Within r2SCAN+rVV10, BaMnSe3 (C2/c) is found to have a bulk modulus divided by modulus of rigidity of 4.43, a P-wave velocity VP of 3.18 km/s, a S-wave velocity VS of 1.32 km/s, an average sound velocity of 1.50 km/s, a Debye temperature (ΘD) of 152 K and a lower limit of lattice thermal conductivity of 0.38 W/mK.

KLaNaO5Ta (P4/nmm) was studied in DFT (r2SCAN), where its bulk modulus divided by modulus of rigidity equals 2.06, its P-wave velocity VP equals 4.88 km/s, its S-wave velocity VS equals 2.65 km/s, its average sound velocity equals 2.95 km/s, its Debye temperature (ΘD) equals 353 K and its lower limit of lattice thermal conductivity equals 0.91 W/mK.